First-principles data

formula & symmetry & functional & result \\
\hline
barium nickel iron oxide Ba2NiFeO6 & No. 166 & r²SCAN & unit cell volume (hexagonal axes, 60 atoms) 759.0 Å³; volume per atom 12.65 Å³ \\
intermetallic ScMn2Al5 & No. 139 & r²SCAN & unit cell volume 247.1 Å³; number of atoms in the cell 16 \\